Computed values

Formula & Symmetry & Method & Total magnetic moment per formula unit [μB] \\
\hline
NaMoTl2F6 & Fm-3m & PBEsol+SOC & 3.00 \\
Pb3(AsO4)2 & R-3m & r²SCAN & 0.00 \\